{"formula": "tetragonal Ge2STe", "sg": "I-42d, tetragonal", "xc": "r²SCAN", "cell volume V (16 atoms) [Å³]": 414.0, "volume per atom [Å³]": 25.87}
{"formula": "cubic Co2Pt", "sg": "Fd-3m, cubic", "xc": "MACE-MPA-0 (machine-learned potential)", "cell volume V [Å³]": 300.1, "number of atoms in the cell": 24}
{"formula": "hexagonal ZrSc2O", "sg": "P6_3/mmc, hexagonal", "xc": "MACE-MPA-0 (machine-learned potential)", "unit-cell volume [Å³]": 139.9, "number of formula units Z": 2}
{"formula": "monoclinic SnZnCs2Se4", "sg": "C2/c, monoclinic", "xc": "r²SCAN+rVV10", "unit cell volume [Å³]": 2137, "number of formula units Z": 8, "volume per atom [Å³]": 33.39}
{"formula": "rhombohedral YLi2RbCl6", "sg": "R-3, rhombohedral", "xc": "MACE-MPA-0+D3(BJ) (machine-learned potential)", "unit cell volume (hexagonal axes, Z = 3) [Å³]": 853.9}
{"formula": "tetragonal YCaSe2", "sg": "P4/mmm, tetragonal", "xc": "r²SCAN", "unit cell volume [Å³]": 98.64, "number of formula units Z": 1, "volume per atom [Å³]": 24.66}
{"formula": "Sc3Y2N5", "sg": "I4/mmm", "xc": "MACE-MPA-0 (machine-learned potential)", "unit-cell volume [Å³]": 259.1, "number of formula units Z": 2, "volume per atom [Å³]": 12.96}
{"formula": "SrPr2Sc2O7", "sg": "I4/mmm", "xc": "r²SCAN", "unit cell volume [Å³]": 336.5, "number of formula units Z": 2, "volume per atom [Å³]": 14.02}
{"formula": "Nb8Mn", "sg": "I4/mmm", "xc": "GFN1-xTB (tight binding)", "cell volume (18 atoms) [Å³]": 325.6, "volume per atom [Å³]": 18.09}
{"formula": "BaCoF6", "sg": "R-3m", "xc": "r²SCAN+rVV10", "cell volume (hexagonal axes, 24 atoms) [Å³]": 329.2, "volume per atom [Å³]": 13.72}
{"formula": "cubic InPdHfLi", "sg": "F-43m, cubic", "xc": "GGA-PBEsol", "unit-cell volume [Å³]": 266.4, "number of atoms in the cell": 16}
{"formula": "Li2BaMgAs2O8", "sg": "P-3", "xc": "PBEsol+D3", "cell volume [Å³]": 167.0, "number of atoms in the cell": 14}
{"formula": "hexagonal In3Cu", "sg": "P6_3/mmc, hexagonal", "xc": "MACE-MPA-0 (machine-learned potential)", "unit cell volume [Å³]": 186.6, "number of atoms in the cell": 8}
{"formula": "BaSrZnWO6", "sg": "F-43m", "xc": "r²SCAN", "unit-cell volume [Å³]": 519.6, "number of atoms in the cell": 40}
{"formula": "monoclinic PtPdLa4Si6", "sg": "C2, monoclinic", "xc": "r²SCAN", "volume of the unit cell (Z = 2) [Å³]": 524.8}
{"formula": "monoclinic CdTlFBr2", "sg": "P2_1/m, monoclinic", "xc": "vdW-DF3-opt1", "cell volume V (Z = 2) [Å³]": 264.0}